First-principles data

r2SCAN+rVV10 gives Cs4MnAs2S8 (space group P-1) a net magnetic moment of 0.00 μB per formula unit. r2SCAN+U+rVV10 predicts that FeGa2O4 (space group Imma) has a net magnetic moment of 0.00 μB per formula unit. GGA-PBE gives LaIrGe (space group P4/nmm) a net magnetic moment of 0.00 μB per formula unit. r²SCAN gives MoZnGa3 (space group R-3m) a net magnetic moment of 0.00 μB per formula unit. GGA-PBE gives Ca4Co4Si3 (space group C2/c) a net magnetic moment of 0.00 μB per formula unit. r²SCAN predicts that pentavanadium octasulfide (space group P63/mmc) (remark: the magnetic order is undecided) has a net magnetic moment of 2.72 μB per formula unit. HSE gives CsCuF4 (space group P4/mmm) a net magnetic moment of 0.00 μB per formula unit. r2SCAN+rVV10 predicts that Ge2ON2 (space group Cmc21) has a net magnetic moment of 0.00 μB per formula unit. r2SCAN+rVV10 gives CaSn2F6 (space group P3) a net magnetic moment of 0.00 μB per formula unit. r²SCAN gives PaNH2 (space group Fm-3m) a net magnetic moment of 0.00 μB per formula unit. r²SCAN predicts that CrNiRuAl (space group F-43m) has a net magnetic moment of 3.0 μB per formula unit. r²SCAN predicts that Cu4FeSe4 (space group I-42m) has a net magnetic moment of 4.00 μB per formula unit. r2SCAN+U gives La2Cu(SeO3)4 (space group P21/c) a net magnetic moment of 0.00 μB per formula unit. r²SCAN gives Rh2FeSn (space group Fm-3m) a net magnetic moment of 0.00 μB per formula unit. r2SCAN+rVV10 predicts that LiMgInS3 (space group Imm2) has a net magnetic moment of 0.00 μB per formula unit. r2SCAN+U+rVV10 gives CoCO3F (space group P2/m) (remark: the magnetic order is undecided) a net magnetic moment of 3.0 μB per formula unit. r2SCAN+rVV10 gives InAlTe3 (space group Cc) a net magnetic moment of 0.00 μB per formula unit. r2SCAN+rVV10 gives Na6Si2Se7 (space group C2/c) a net magnetic moment of 0.00 μB per formula unit. GGA-PBE predicts that Cs3GdS6 (space group R32) has a net magnetic moment of 7.0 μB per formula unit. r²SCAN predicts that KCuZrF7 (space group Cmcm) has a net magnetic moment of 0.00 μB per formula unit. r²SCAN predicts that Hf4BN3 (space group P4/mmm) has a net magnetic moment of 0.00 μB per formula unit. r²SCAN predicts that Zr6CuAu2 (space group I4/mmm) has a net magnetic moment of 0.00 μB per formula unit. r²SCAN gives Ti4AuZn3 (space group Pmma) a net magnetic moment of 4.22 μB per formula unit. GGA-PBE gives NaMgSi (space group P4/nmm) a net magnetic moment of 0.00 μB per formula unit.